r2SCAN+rVV10 gives orthorhombic CaCuScTe3 (No. 63) a conventional cell volume (Z = 4) of 629.0 Å³.

r²SCAN gives rock salt BaPo a conventional cell volume of 373.4 Å³ and a number of formula units Z of 4.

rev-vdW-DF2 predicts that Sn2S3Se (P3m1) has a conventional cell volume of 143.5 Å³ and a number of formula units Z of 1.

r2SCAN+rVV10 gives tetragonal Bi3O2SBr3 (No. 99) a conventional cell volume of 218.0 Å³, a number of formula units Z of 1 and a volume per atom of 24.22 Å³.

GGA-PBEsol predicts that ZrAl3-type Pd3In has a conventional cell volume of 250.0 Å³ and a number of formula units Z of 4.

r²SCAN gives InAl3Te4 (P63mc) a conventional cell volume of 540.3 Å³ and a number of atoms in the cell of 16.

GGA-PBEsol gives Nb3VO6 (P6322) a conventional cell volume (20 atoms) of 227.0 Å³.

r²SCAN gives tetragonal CaAgAl3 (No. 107) a conventional cell volume (10 atoms) of 204.4 Å³ and a volume per atom of 20.44 Å³.

LAK gives rhombohedral Th3N4 (No. 166) a conventional cell volume (hexagonal axes) of 367.7 Å³ and a number of atoms in the cell of 21.

SevenNet-l3i5 (machine-learned potential) predicts that orthorhombic Ba2TiO3H (No. 71) has a conventional cell volume of 222.5 Å³ and a number of atoms in the cell of 14.

GGA-PBE gives orthorhombic Sc2Fe3In9 (No. 40) a conventional cell volume of 1157 Å³ and a number of atoms in the cell of 56.

WC gives cubic Ti2FeIr (No. 225) a conventional cell volume of 220.8 Å³ and a number of formula units Z of 4.

r2SCAN+U gives orthorhombic LaVO3 (No. 74) a conventional cell volume (Z = 4) of 242.2 Å³.

HSE gives rhombohedral BeMg4SSe4 (No. 160) a conventional cell volume (hexagonal axes, 30 atoms) of 711.0 Å³.

PET-OMAD-S (machine-learned potential) predicts that hcp Ru has a conventional cell volume of 26.62 Å³ and a number of atoms in the cell of 2.

GGA-PBE gives monoclinic RbNaLi3Br5 (No. 4) a conventional cell volume of 630.4 Å³, a number of formula units Z of 2 and a volume per atom of 31.52 Å³.